Simulation summary

Crystal  Symmetry  Theory  Result
TaInS2  P6_3/mmc, No. 194  r2SCAN+rVV10  mean imaginary dielectric constant ε₂ due to interband transitions at wavelengths of 800 to 2500 nm 19
PdCa4O6  R-3c, No. 167  DFT (r2SCAN)  energy spacing of the two uppermost valence bands 0.00 eV
AlSiTe  R-3m, No. 166  r2SCAN+rVV10  bulk modulus B 34 GPa
TaScMn2O6  P2_1/c, No. 14  r2SCAN+U  elastic constant C44 79.0 GPa; elastic constant C55 82.5 GPa; elastic constant C66 93.4 GPa; elastic constant C15 4.7 GPa; elastic constant C25 4.6 GPa; elastic constant C35 -6.9 GPa